Computed values

Ba4CdIn [P4/mmm] was studied in r2SCAN, where its field gradient Vzz (In) equals -5.43 ×10²¹ V/m², its field gradient's asymmetry (In) equals 0.00, its quadrupole coupling size (In) equals 101 MHz and its highest NQR line (In) equals 16.9 MHz.
monoclinic NaCo2(SeO4)2(OH)·H2O [Cm, No. 8] was studied in r2SCAN+U, where its field gradient Vzz (Na) equals -1.00 ×10²¹ V/m², its field gradient's asymmetry (Na) equals 0.68, its quadrupole coupling size (Na) equals 2.52 MHz, its highest NQR line (Na) equals 1.36 MHz, its field gradient Vzz (Co) equals 9.52 ×10²¹ V/m² and its field gradient's asymmetry (Co) equals 0.87.
Within r2SCAN, Y3Mg3PdCuGa [P-6] is found to have a field gradient Vzz (Pd) of 10.0 ×10²¹ V/m², a field gradient's asymmetry (Pd) of 0.00, a quadrupole coupling size (Pd) of 160 MHz, a highest NQR line (Pd) of 47.9 MHz, a field gradient Vzz (Cu) of 1.67 ×10²¹ V/m² and a field gradient's asymmetry (Cu) of 0.00.
tetragonal Ca2La2Sb2N [I4/mmm, No. 139] was studied in r2SCAN+rVV10, where its field gradient Vzz (N) equals 0.34 ×10²¹ V/m², its field gradient's asymmetry (N) equals 0.00, its quadrupole coupling size (N) equals 0.168 MHz and its highest NQR line (N) equals 0.126 MHz.
Within r2SCAN, orthorhombic Pd3Bi2As [Cmc21, No. 36] is found to have a field gradient Vzz (Bi) of 41.9 ×10²¹ V/m², a field gradient's asymmetry (Bi) of 0.65, a quadrupole coupling size (Bi) of 427 MHz, a highest NQR line (Bi) of 68.7 MHz, a field gradient Vzz (As) of -6.19 ×10²¹ V/m² and a field gradient's asymmetry (As) of 0.27.
monoclinic Tl2UO2F4 [C2/m, No. 12] was studied in r2SCAN+rVV10, where its field gradient Vzz (Tl) equals -4.70 ×10²¹ V/m², its field gradient's asymmetry (Tl) equals 0.10, its field gradient Vzz (U) equals 80.1 ×10²¹ V/m², its field gradient's asymmetry (U) equals 0.47, its field gradient Vzz (O) equals 1.43 ×10²¹ V/m² and its field gradient's asymmetry (O) equals 0.24.
hexagonal La3Ni2Pt13 [P6/mmm, No. 191] was studied in r2SCAN, where its field gradient Vzz (Ni) equals 1.83 ×10²¹ V/m², its field gradient's asymmetry (Ni) equals 0.00, its quadrupole coupling size (Ni) equals 7.17 MHz and its highest NQR line (Ni) equals 3.59 MHz.
Within r2SCAN+rVV10, monoclinic Ag2InSe2S [Cc, No. 9] is found to have a field gradient Vzz (In) of 3.54 ×10²¹ V/m², a field gradient's asymmetry (In) of 0.98, a quadrupole coupling size (In) of 66.0 MHz, a highest NQR line (In) of 10.1 MHz, a field gradient Vzz (S) of 4.06 ×10²¹ V/m² and a field gradient's asymmetry (S) of 0.29.
rhombohedral ZrCu9In2 [R-3m, No. 166] was studied in r2SCAN, where its field gradient Vzz (Zr) equals 5.34 ×10²¹ V/m², its field gradient's asymmetry (Zr) equals 0.00, its quadrupole coupling size (Zr) equals 22.7 MHz, its highest NQR line (Zr) equals 6.82 MHz, its field gradient Vzz (In) equals -1.68 ×10²¹ V/m² and its field gradient's asymmetry (In) equals 0.00.
Within r2SCAN, orthorhombic ScBC [Immm, No. 71] is found to have a field gradient Vzz (Sc) of -0.81 ×10²¹ V/m², a field gradient's asymmetry (Sc) of 0.77, a quadrupole coupling size (Sc) of 4.30 MHz, a highest NQR line (Sc) of 0.863 MHz, a field gradient Vzz (B) of 0.42 ×10²¹ V/m² and a field gradient's asymmetry (B) of 0.30.
monoclinic HgV2Cl4 [C2/m, No. 12] was studied in r2SCAN+U+rVV10, where its field gradient Vzz (V) equals -0.182 ×10²¹ V/m², its field gradient's asymmetry (V) equals 0.73, its quadrupole coupling size (V) equals 0.229 MHz and its highest NQR line (V) equals 0.046 MHz.
Within r2SCAN, cubic FeBe4Al [F-43m, No. 216] is found to have a field gradient Vzz (Fe) of 0.59 ×10²¹ V/m², a field gradient's asymmetry (Fe) of 0.00, a field gradient Vzz (Be) of -0.11 ×10²¹ V/m², a field gradient's asymmetry (Be) of 0.51, a quadrupole coupling size (Be) of 0.146 MHz and a highest NQR line (Be) of 0.076 MHz.
Within r2SCAN+rVV10, orthorhombic YMgTe2 [Amm2, No. 38] is found to have a field gradient Vzz (Y) of 5.57 ×10²¹ V/m² and a field gradient's asymmetry (Y) of 0.09.
Within r2SCAN, Hf4NiCu [P4/mmm] is found to have a field gradient Vzz (Ni) of -1.84 ×10²¹ V/m², a field gradient's asymmetry (Ni) of 0.00, a quadrupole coupling size (Ni) of 7.19 MHz, a highest NQR line (Ni) of 3.60 MHz, a field gradient Vzz (Cu) of -4.14 ×10²¹ V/m² and a field gradient's asymmetry (Cu) of 0.00.
Within r2SCAN+rVV10, monoclinic C7H2Ag2O6 [C2/c, No. 15] is found to have a field gradient Vzz (Ag) of 9.39 ×10²¹ V/m², a field gradient's asymmetry (Ag) of 0.84, a field gradient Vzz (H) of 2.69 ×10²¹ V/m², a field gradient's asymmetry (H) of 0.05, a quadrupole coupling size (H) of 0.186 MHz and a highest NQR line (H) of 0.142 MHz.
Within r2SCAN, hexagonal Zr5CP3 [P63/mcm, No. 193] is found to have a field gradient Vzz (C) of -0.77 ×10²¹ V/m², a field gradient's asymmetry (C) of 0.00, a field gradient Vzz (P) of 3.47 ×10²¹ V/m² and a field gradient's asymmetry (P) of 0.49.
KSn2 [P63/mmc] was studied in r2SCAN, where its field gradient Vzz (K) equals -0.11 ×10²¹ V/m², its field gradient's asymmetry (K) equals 0.00, its quadrupole coupling size (K) equals 0.167 MHz and its highest NQR line (K) equals 0.083 MHz.
Within r2SCAN, hexagonal Sc10PdAg3 [P63/mmc, No. 194] is found to have a field gradient Vzz (Pd) of 22.0 ×10²¹ V/m², a field gradient's asymmetry (Pd) of 0.00, a quadrupole coupling size (Pd) of 352 MHz, a highest NQR line (Pd) of 105 MHz, a field gradient Vzz (Ag) of -7.07 ×10²¹ V/m² and a field gradient's asymmetry (Ag) of 0.71.
hexagonal LaYRh4Sn2 [P-6m2, No. 187] was studied in r2SCAN, where its field gradient Vzz (La) equals -13.0 ×10²¹ V/m², its field gradient's asymmetry (La) equals 0.00, its quadrupole coupling size (La) equals 64.8 MHz, its highest NQR line (La) equals 13.9 MHz, its field gradient Vzz (Y) equals -5.63 ×10²¹ V/m² and its field gradient's asymmetry (Y) equals 0.00.
A15 V3Au [Pm-3n] was studied in r2SCAN, where its field gradient Vzz (V) equals -0.24 ×10²¹ V/m², its field gradient's asymmetry (V) equals 0.59, its quadrupole coupling size (V) equals 0.306 MHz and its highest NQR line (V) equals 0.063 MHz.
NiMn3Sn2(PO4)6 [P1] was studied in r2SCAN+U, where its field gradient Vzz (Ni) equals -2.00 ×10²¹ V/m², its field gradient's asymmetry (Ni) equals 0.66, its quadrupole coupling size (Ni) equals 7.84 MHz and its highest NQR line (Ni) equals 4.20 MHz.
Within r2SCAN, tetragonal Mg2Rh2AgZn5 [P4/mbm, No. 127] is found to have a field gradient Vzz (Mg) of -3.36 ×10²¹ V/m², a field gradient's asymmetry (Mg) of 0.64, a quadrupole coupling size (Mg) of 16.2 MHz, a highest NQR line (Mg) of 4.54 MHz, a field gradient Vzz (Rh) of -4.78 ×10²¹ V/m² and a field gradient's asymmetry (Rh) of 0.55.
Within r2SCAN, orthorhombic W2NiRh [Pmm2, No. 25] is found to have a field gradient Vzz (Ni) of 1.10 ×10²¹ V/m², a field gradient's asymmetry (Ni) of 0.51, a quadrupole coupling size (Ni) of 4.30 MHz, a highest NQR line (Ni) of 2.24 MHz, a field gradient Vzz (Rh) of -2.48 ×10²¹ V/m² and a field gradient's asymmetry (Rh) of 0.37.
Within r2SCAN, monoclinic CaZr2F10 [C2/c, No. 15] is found to have a field gradient Vzz (Ca) of -2.57 ×10²¹ V/m², a field gradient's asymmetry (Ca) of 0.65, a quadrupole coupling size (Ca) of 2.53 MHz, a highest NQR line (Ca) of 0.519 MHz, a field gradient Vzz (Zr) of 4.54 ×10²¹ V/m² and a field gradient's asymmetry (Zr) of 0.84.